Computed values

crystal  symmetry  system  functional  remark  result
F6PdSn  R-3  -  DFT-r2SCAN  -  square root of the c-axis mean-square displacement (MSD) of Pd at 298 K 0.089 angstrom; rms vibrational amplitude of palladium in a direction perpendicular to c at 298 K 0.095 angstrom; square root of the c-axis mean-square displacement (MSD) of Sn at 298 K 0.084 angstrom; rms vibrational amplitude of tin in a direction perpendicular to c at 298 K 0.091 angstrom; square root of the c-axis mean-square displacement (MSD) of F at 298 K 0.132 angstrom; rms vibrational amplitude of fluorine in a direction perpendicular to c at 298 K 0.124 angstrom
NaRhS2  R-3m  -  DFT (LDA)  -  heat of formation -1.05 eV/atom
Y3Pt2Ge3  Cmcm  -  DFT-r2SCAN  -  N_4d(EF) of Y in states/(eV·Y atom) 0.30; N_5d(EF) of Pt in states/(eV·Pt atom) 0.14; N_4s(EF) of Ge in states/(eV·Ge atom) 0.015; N_4p(EF) of Ge in states/(eV·Ge atom) 0.18
Hf3TaFe4  P4/mmm  -  WC  -  cell volume per atom 14.8 Å³ per atom
Ga6ScZr2  P6/mmm  -  DFT-r2SCAN  metallic, and in good metals electrons carry most of the heat  Pugh's ratio B/G 1.61; longitudinal sound velocity 5.38 km/s; sound velocity vT (shear mode) 3.13 km/s; Debye velocity 3.48 km/s; ΘD 396 K; minimum phonon thermal conductivity 0.95 W/(m·K)
InMgRh  P4_2/mmc  -  DFT-r2SCAN  metallic, and in good metals electrons carry most of the heat  Pugh's ratio B/G 1.92; longitudinal sound velocity 4.96 km/s; sound velocity vT (shear mode) 2.75 km/s; Debye velocity 3.06 km/s; ΘD 335 K; minimum phonon thermal conductivity 0.78 W/(m·K)
BiK2ScTe4  P2/m  at 300 kelvin  r²SCAN+rVV10  -  ω at 50% κph accumulation 40 1/cm; ω at 90% κph accumulation 101 1/cm
alpha-MgNa2Pb  -  (0001) slab  r²SCAN+rVV10  -  work function φ 2.31 eV
Br4CuK2Tl  Cmcm  -  r²SCAN+rVV10  -  Vzz(K) 1.09 ×10²¹ V/m²; electric field gradient asymmetry η at the potassium nucleus 0.79; absolute value of eQV_zz/h at the potassium nucleus 1.59 MHz; K NQR frequency ν_NQR (highest line) 0.872 MHz; Vzz(Tl) -2.75 ×10²¹ V/m²; electric field gradient asymmetry η at the thallium nucleus 0.79
Cs2LiNbS4  P-1  at 300 kelvin  r²SCAN+rVV10  -  third- to second-order force ratio F3/F2 in percent at classical thermal displacements 19; four-phonon scattering as a percentage of all scattering of heat-carrying phonons 19; percentage contribution of tunneling to thermal conductivity 22
BeNa6O4  P6_3mc  -  DFT-r2SCAN  without LO-TO splitting  highest phonon wavenumber at q = 0 (without LO–TO splitting) 656 1/cm
LaSb(100) [Fm-3m]/HgI2(001) [P4_2/nmc] Schottky contact  -  -  r²SCAN+rVV10 with HSE06 band edges  this method failed a lab check: a barrier's change between two metals on one substrate  n-type barrier height 0.253 eV; p-type barrier height 1.52 eV
AlSe2Y4  P2_1/m  point defect V_Al^{0}, pure-element reservoirs, 28-atom supercell  DFT-PBEsol  doubtful: it relaxed to a cell whose proportions differ from the given one's by over 8%  defect formation energy 1.74 eV
Cl8Ga2Ni  C2/c  -  r²SCAN+U+rVV10  -  largest local spin moment inside an integration sphere 1.68 μB
C3PZr4  R-3m  -  DFT-r2SCAN  -  average DOS within approximately ±0.2 eV of the Fermi level 0.151 states/eV per atom
HgS  P42/mnm  neutral S vacancy, 32-atom cell, Hg-rich  DFT (LDA)  doubtful: it includes the strain energy of another functional's geometry  defect formation energy 1.61 eV